Within DFT-r2SCAN, Al2Li2PdPtSc2 [P-4m2] is found to have an ε2^inter(3 eV) of 11 and an ε2^inter(5 eV) of 7.4.

Within r2SCAN+rVV10, Sc4SeTe4 [C2/m] is found to have an ε2^inter(0.5 eV) of 6.4, an ε2^inter(0.75 eV) of 9.9, an ε2^inter(1 eV) of 11, an ε2^inter(1.25 eV) of 5.2, an ε2^inter(1.5 eV) of 5.5 and an ε2^inter(2 eV) of 7.4.

InSiY2 [P21/m] was studied in DFT-r2SCAN, where its ε2^inter(3 eV) equals 12 and its ε2^inter(5 eV) equals 9.4.

Within DFT-r2SCAN, Ni6Ga2B [Fm-3m] is found to have an ε2^inter(3 eV) of 7.0 and an ε2^inter(5 eV) of 8.8.